Simulation summary

compound	space group	system	theory	result
La2CuAgSi2	P-6m2	-	r2SCAN	Ag 4d orbital occupancy per atom 9.7; occupied Ag 4d band centre relative to EF -5.66 eV; Si 3p orbital occupancy per atom 3.3; occupied Si 3p band centre relative to EF -2.11 eV
YPd9Ag2	P4/mmm	-	r2SCAN	σ_abs/V for a small spherical nanoparticle in water at λ = 400–700 nm 18 μm²/μm³; σ_abs/V for a small spherical nanoparticle in water at λ = 700–1350 nm 4.8 μm²/μm³
rhombohedral BaHfSb₂	R-3m	-	revTPSS	theoretical energy gap 0.00 eV
Zn3MnSe4	I-42m	-	r2SCAN	nearest-neighbour Zn–Se distance 2.45 Å; nearest-neighbour Mn–Se distance 2.53 Å
tetragonal HfNF	I4₁md	-	r2SCAN	formation energy per atom -2.59 eV per atom
tetragonal indium monobismuthide (InBi)	P4/nmm	(100) in-plane biaxial strain of +4.5%, no out-of-plane cell relaxation	PBEsol	theoretical energy gap 0.00 eV
rhombohedral AuAlSe₂	R-3m	-	PET-OMAD-S (machine-learned potential)	wavenumber of the lowest-lying optical phonon at the Brillouin zone centre (negative if imaginary) 72.57 cm⁻¹
orthorhombic CsKLi₄Sb₂	Pmm2	-	r2SCAN+rVV10	ΔE_hull 12 meV/atom; cohesive energy of the solid 2.40 eV per atom; D_calc 3.11 g cm⁻³; ΔEf with SOC -0.683 eV per atom
trigonal Rb₃Li₂MgF₉	P-3m1	-	r2SCAN	magnetization M 0.13 μ_B/atom
MoO2F2	R3c	-	r2SCAN	compression modulus 7 GPa
(010)-oriented orthorhombic ScCo₆Al₅ surface	Cmmm	top layer Co₂Al₂, then Co₂Al₂ and, on the other side, top layer ScCo₂Al, then Co₂Al₂	r2SCAN	avg. surface energy γs 2.18 J/m^2; directionally averaged mean tensile surface stress f 2.7 N/m
CaPbVCl6	P-31c	-	r2SCAN+U+rVV10	m*_DOS (electrons) 3.6 m_0; 300 K effective density of conduction-band states NC 1.7e+20 per cm³; CB1–CB2 separation within the CBM spin channel 0.19 eV; hole effective mass 32 m_0; mdh* 25 m_0; VB effective density of states at 300 K 3.1e+21 per cm³
trigonal CsHgBr₃	P3₁21	hole-type charge carriers	r2SCAN+SOC	Seebeck coefficient at 900 K and a carrier concentration of 1e+18 cm⁻³ 695 μV K⁻¹; Seebeck coefficient at 900 K and a carrier concentration of 1e+19 cm⁻³ 498 μV K⁻¹; Seebeck coefficient at 900 K and a carrier concentration of 1e+20 cm⁻³ 300 μV K⁻¹; Seebeck coefficient at 900 K and a carrier concentration of 1e+21 cm⁻³ 104 μV K⁻¹
cubic LaAlF₆	Fm-3m	-	HSE06	cell volume per atom 17.7 Å³/atom
(100)-oriented tetragonal SrCo₂N₂ surface	I4/mcm	d_slab = 9.0 Å	PBEsol	electron work function 3.54 eV
Cu6CrO8	Pm-3	-	r2SCAN+U	cell volume per atom 10.5 Å³/atom